Computed values

Compound & Symmetry & Theory & Cell volume [Å³] & Number of atoms in the cell \\
\hline
MgCu$_2$O$_3$ & Pmmn, #59 & TM & 117.9 & 12 \\